Computed values

stannite Cu₂ZnGeSe₄ in I4̄2m / DFT (PBEsol) / unit cell volume: 343.3 Å³ / number of formula units Z: 2 / volume per atom: 21.46 Å³
Ag₂TlInS₄ in I4̄ / WC / unit cell volume (Z = 2): 396.5 Å³
GaAsSSe₃ in P1 / AM05 / unit cell volume (Z = 1): 162.4 Å³
SnGe₂SSe₂ in P3m1 / PET-MAD-S 1.6 (machine-learned potential) (remark: doubtful: it relaxed to a cell whose proportions differ from the given one's by over 8%) / unit cell volume: 294.8 Å³ / number of atoms in the cell: 12 / volume per atom: 24.56 Å³
CsK₂Cl₃ in P3̄m1 / HSE06 hybrid DFT / unit cell volume (Z = 1): 213.3 Å³
BGaAlSb₃ in P3m1 / PET-MAD-S 1.6 (machine-learned potential) / unit cell volume: 152.3 Å³ / number of atoms in the cell: 6
Ba(N3)2 in P21/m / r2SCAN+rVV10 / unit cell volume (14 atoms): 222.2 Å³
YNiRh₄ in Cmmm / DFT (PBEsol) / unit cell volume: 187.6 Å³ / number of atoms in the cell: 12 / volume per atom: 15.64 Å³
Cr₂CN in P6̄m2 / PET-OMat-S (machine-learned potential) / unit cell volume (8 atoms): 65.40 Å³
NaBiTi₂O₆ in P4mm / SevenNet-0 (machine-learned potential) / unit cell volume (Z = 1): 134.9 Å³
VF₄ in I4/mmm / r2SCAN+U+rVV10 / unit cell volume: 117.1 Å³ / number of atoms in the cell: 10 / volume per atom: 11.71 Å³
TlCaVO5 in C2/c / r2SCAN meta-GGA / unit cell volume (Z = 4): 445.1 Å³